DFT results

With r2SCAN+rVV10, we obtain for LaTeI (#62) a volume of the unit cell (12 atoms) of 463.1 Å³.
Calculations on Sn3Si6C (Imm2) with DFT (PBEsol) yield a volume of the unit cell of 429.9 Å³ and a number of atoms in the cell of 20.